Calculations on enargite Cu3AsS4 with PET-MAD-S 1.6 (machine-learned potential) yield a volume of the conventional unit cell of 290.2 Å³ and a number of atoms in the cell of 16.
Calculations on Al2MgSeSTe2 (space group No. 1) with r2SCAN yield a unit cell volume (Z = 1) of 198.1 Å³.
Calculations on AlIn3Au2 (space group No. 115) with r2SCAN yield a volume of the conventional unit cell of 133.1 Å³, a number of formula units Z of 1 and a volume per atom of 22.18 Å³.
With PBEsol, we obtain for Co2CaAs2 (space group No. 129) a unit cell volume (10 atoms) of 153.5 Å³ and a volume per atom of 15.35 Å³.